Calculated properties

crystal & symmetry & method & result \\
\hline
barium plutonium ruthenium oxide (Ba2PuRuO6) & Fm-3m, cubic & r2SCAN & Pu spin moment magnitude (with SOC) 3.23 Bohr magnetons; Ru spin moment magnitude (with SOC) 1.03 Bohr magnetons; net spin moment with SOC 1.86 μB per formula unit \\
MnHfSe3 & Ama2 & r²SCAN+rVV10 & Mn spin moment magnitude (with SOC) 4.23 Bohr magnetons \\
C10H22I2N10NiS2 & P-1, triclinic & r²SCAN+rVV10 & Ni spin moment magnitude (with SOC) 1.62 Bohr magnetons; net spin moment with SOC 2.00 μB per formula unit \\
GdSbTe & P4/nmm, tetragonal & r²SCAN+rVV10 & Gd spin moment magnitude (with SOC) 7.04 Bohr magnetons \\
PuBrF2 & Cmcm & r2SCAN & Pu spin moment magnitude (with SOC) 4.35 Bohr magnetons; net spin moment with SOC 4.85 μB per formula unit \\
cerium palladium antimonide (CePdSb2) & P4/nmm, tetragonal & r2SCAN & Ce spin moment magnitude (with SOC) 0.92 Bohr magnetons \\
Ba4US6 & R-3c & r²SCAN+rVV10 & U spin moment magnitude (with SOC) 1.78 Bohr magnetons \\
lead manganese indium bromide (PbMnIn2Br6) & P21/c, monoclinic & r²SCAN+U+rVV10 & Mn spin moment magnitude (with SOC) 4.55 Bohr magnetons \\
thallium chromium molybdenum oxide (TlCrMo2O8) & P-3m1, trigonal & r²SCAN+U & Cr spin moment magnitude (with SOC) 2.36 Bohr magnetons \\
Fr4CmO4 & C2/m, monoclinic & r²SCAN+rVV10 & abs(m_s) on Cm (SOC) 5.33 Bohr magnetons \\
PaNCl & Pmmn, orthorhombic & r²SCAN+rVV10 & Pa spin moment magnitude (with SOC) 0.60 Bohr magnetons; net spin moment with SOC 0.93 μB per formula unit \\
CsFePuCl6 & C2 & r²SCAN+U+rVV10 & Fe spin moment magnitude (with SOC) 3.61 Bohr magnetons; Pu spin moment magnitude (with SOC) 4.53 Bohr magnetons; net spin moment with SOC 0.86 μB per formula unit \\
hafnium zirconium manganese telluride (Hf3Zr3MnTe2) & P-62m, hexagonal & r2SCAN & Mn spin moment magnitude (with SOC) 2.58 Bohr magnetons; net spin moment with SOC 2.09 μB per formula unit \\
Ti4MnIr & P4/mmm & r2SCAN & Mn spin moment magnitude (with SOC) 1.85 Bohr magnetons \\
sodium plutonium bromide (Na2PuBr6) & Pnnm, orthorhombic & r²SCAN+U & Pu spin moment magnitude (with SOC) 3.83 Bohr magnetons; net spin moment with SOC 3.88 μB per formula unit \\
potassium neptunium chloride (KNpCl6) & R-3, rhombohedral & r²SCAN+rVV10 & Np spin moment magnitude (with SOC) 1.99 Bohr magnetons \\